Sr3Fe2O5Br2 in I4/mmm | r²SCAN+U+rVV10 | unit cell volume (24 atoms): 396.7 Å³
HfGeTe in P4/nmm | DFT-r2SCAN | volume of the conventional unit cell (Z = 2): 128.5 Å³